Simulation summary

At the DFT (r2SCAN) level, alpha-thulium pyrosilicate (remark: 4f levels left out) shows an energy above the hull (EAH) of 22 meV per atom and a mass density of 6.63 g cm⁻³. Experimentally, Tm2Si2O7 (type C (monoclinic), C2/m) has a density of 5.91 g/cm³ (powder, X-ray density).

According to DFT (r2SCAN), Ba<sub>2</sub>CuY in Cmcm has a mass density of 4.16 g cm⁻³, a cohesive energy of 3.06 eV per atom and a density of states at the Fermi energy of 0.84 per eV per atom.

According to DFT (r2SCAN), CaSc<sub>3</sub>Se<sub>4</sub> in P4/mmm has a DOS at the Fermi level of 0.52 per eV per atom.

At the DFT (r2SCAN) level, LaMg<sub>5</sub> in Cmmm shows a heat of formation of 0.0 eV per atom.